Simulation summary

Within r²SCAN, Bi2PtRuZr2 (I-42d) is found to have a rms displacement along one axis at 298 K (Zr) of 0.068 Å, a rms displacement along one axis at 298 K (Ru) of 0.067 Å, a rms displacement along one axis at 298 K (Pt) of 0.070 Å and a rms displacement along one axis at 298 K (Bi) of 0.069 Å.
Within r2SCAN+U, BaMoO3 (C2221) is found to have a rms displacement along one axis at 298 K (Ba) of 0.128 Å, a rms displacement along one axis at 298 K (Mo) of 0.067 Å and a rms displacement along one axis at 298 K (O) of 0.096 Å.
Within r²SCAN, Bi2HfMgNi2 (I-42d) is found to have a rms displacement along one axis at 298 K (Mg) of 0.098 Å, a rms displacement along one axis at 298 K (Hf) of 0.068 Å, a rms displacement along one axis at 298 K (Ni) of 0.077 Å and a rms displacement along one axis at 298 K (Bi) of 0.072 Å.
AuPt2S4 (P2/m) was studied in r²SCAN, where its rms displacement along one axis at 298 K (Pt) equals 0.071 Å, its rms displacement along one axis at 298 K (Au) equals 0.141 Å and its rms displacement along one axis at 298 K (S) equals 0.082 Å.